compound & symmetry & system & functional & remark & result & observed \\
\hline
AuNaSe2 & C2/m & - & vdW-DF & doubtful: it relaxed to a cell whose proportions differ from the given one's by over 8% & lowest zone-center optical phonon frequency (negative if imaginary) 75.49 1/cm & - \\
SnAuBaNaS4 & I-4 & - & r2SCAN+rVV10 & - & Vzz at the Na nucleus 1.71 ×10²¹ V/m²; Na-site field-gradient asymmetry parameter 0.00; size of the Na NMR quadrupolar coupling CQ 4.31 MHz; highest pure quadrupole resonance frequency of sodium 2.15 MHz; Vzz at the Ba nucleus -2.68 ×10²¹ V/m²; Ba-site field-gradient asymmetry parameter 0.00 & - \\
TiBa2O4(011) surface & P2_1/c & - & DFT-r2SCAN & - & E_surf 0.70 J m⁻² & - \\
Mn4WNb & F-43m & neutral N interstitial (N_i), 24-atom cell & DFT-PBEsol & - & D(E) averaged from about 0.4 eV below to about 0.4 eV above EF 1.225 states/eV per atom; total spin moment per cell 0.000 Bohr magnetons; maximum site-projected spin moment 0.000 Bohr magnetons & - \\
Bi2BaB4O10 & P2_1/c & Si substitutional on B (Si_B), site 4e at 0.22 0.58 0.33 & r2SCAN with HSE06 band edges & - & emission FWHM at 300 K for hole capture in charge state 0 0.67 eV & - \\
cuprite (Cu2O) & - & vacancy-Mg pair (V_O–Mg_Cu) & DFT-r2SCAN & Mg_Cu–v_O(+1) has rearranged away from the named sites; Mg_Cu–v_O(0) has rearranged away from the named sites & transition level ε(+/0) measured from the VBM 0.63 eV & - \\
Tb3Al & Pm-3m & - & DFT-r2SCAN & - & ⟨q_Bader⟩(Tb) 0.63 e; ⟨q_Bader⟩(Al) -1.89 e & - \\
CaMgPuO6 & P-31c & - & DFT-r2SCAN & - & nearest-neighbour Pu–O distance 1.96 Å; nearest-neighbour Mg–O distance 2.07 Å; nearest-neighbour Ca–O distance 2.38 Å & - \\
KCl (100)/BaAgP (10-10) & - & - & r2SCAN+rVV10 with HSE06 band edges & - & hole barrier from KCl into BaAgP -5.56 eV; electron barrier from BaAgP into KCl 0.297 eV & - \\
CaWN3 & C2/m & - & DFT-r2SCAN & - & computed energy band gap 1.70 eV & - \\
NbSi & Cmcm & - & DFT-PBEsol & - & V/N 15.1 A^3/atom & - \\
SiC & Imm2 & at 2 GPa & PBEsol on HSE06 bands+SOC & - & electron mobility (directional average, 300 K) 1946 cm² V⁻¹ s⁻¹ & SiC (6H, P63mc) at ambient pressure: electron mobility = 400 cm²/(V s) (300 K, drift mobility, purest material) \\
I4/m Nb5Se4(100) on Fm-3m GeTe(110) & - & - & r2SCAN+rVV10 & - & smallest cross-interface atomic separation 2.65 Å; dipole-induced potential shift at the interface -0.22 eV & - \\
Tl2HgF2 & I4/mmm & - & evGW@r2SCAN & - & computed energy band gap 2.50 eV & - \\
CaBaN & R3m & - & r2SCAN+rVV10 & - & N_5d(EF) of Ba in states/(eV·Ba atom) 0.37; N_3d(EF) of Ca in states/(eV·Ca atom) 0.19; N_2p(EF) of N in states/(eV·N atom) 0.10 & - \\
Sn2OCN2 & Pccn & In substitutional on Sn (In_Sn), in equilibrium with the phases into which the crystal would decompose & r2SCAN with HSE06 band edges & further charges may be stable & defect formation energy at the valence band maximum (q = +1) 0.93 eV; defect formation energy at the valence band maximum (q = 0) 0.90 eV; defect formation energy at the valence band maximum (q = -1) 1.40 eV & - \\